Computed values

Within AMSET without the carriers' screening of phonons (r2SCAN's bands fitted to HSE06's, with spin-orbit coupling), AlBe2AgTe4 (No. 121) is found to have a polar optical phonon (POP) fraction of intrinsic electron scattering at 900 K of 94 %, an n-type power factor anisotropy at 900 K (AMSET, best-axis peak over worst-axis value at the same doping) of 1.3, a peak n-type thermoelectric power factor S²σ at 900 K along the most favorable axis, from AMSET of 40.1 μW/(cm K²), an electron conductivity σ_n at 900 K (10¹⁹ electrons/cm³, AMSET) of 42 S/cm and an electron mobility at n = 10¹⁹ cm⁻³ and 900 K (AMSET) of 26 cm² V⁻¹ s⁻¹.
ZrS2 (P-3m1) was studied in AMSET without the carriers' screening of phonons (r2SCAN's bands fitted to HSE06's, with spin-orbit coupling), where its polar optical phonon (POP) fraction of intrinsic electron scattering at 900 K equals 93 %, its n-type power factor anisotropy at 900 K (AMSET, best-axis peak over worst-axis value at the same doping) equals 29.2, its peak n-type thermoelectric power factor S²σ at 900 K along the most favorable axis, from AMSET equals 34.4 μW/(cm K²) and its electron conductivity σ_n at 900 K (10¹⁹ electrons/cm³, AMSET) equals 9 S/cm.